DFT results

Ba3MgSb2O9 (P-3m1), T = 600 K by r2SCAN -> median mean free path of heat carriers 20 nm, median v_g of heat-carrying phonons 3.3 km/s, τ_median of heat-conducting phonons 5.7 ps
V3Se4 (C2/m), T = 300 K by r2SCAN -> median mean free path of heat carriers 36 nm, median v_g of heat-carrying phonons 2.6 km/s, τ_median of heat-conducting phonons 13 ps
Hf3NiPd3As4 (Pm), T = 600 K by r2SCAN -> median mean free path of heat carriers 19 nm, median v_g of heat-carrying phonons 2.2 km/s, τ_median of heat-conducting phonons 7.6 ps
EuB4O7 (Pmn2_1), T = 600 K by r2SCAN -> median mean free path of heat carriers 9.6 nm, median v_g of heat-carrying phonons 3.3 km/s, τ_median of heat-conducting phonons 5.5 ps